{"formula": "cubic Rh2NiGa", "sg": "Fm-3m", "xc": "r2SCAN meta-GGA", "colour CIELAB (L*)": 84, "colour CIELAB (a*)": 3, "colour CIELAB (b*)": 3, "colour CIELAB (C*)": 4}
{"formula": "rhombohedral LaNi2Pt", "sg": "R-3m", "xc": "r2SCAN meta-GGA", "colour CIELAB (L*)": 76, "colour CIELAB (a*)": 3, "colour CIELAB (b*)": 2, "colour CIELAB (C*)": 3}